Simulation summary

When monoclinic Re3Tc5OsGe in Pm is calculated with the RPA on the bulk modulus (on r2SCAN's orbitals), the bulk modulus by the RPA is 333 GPa.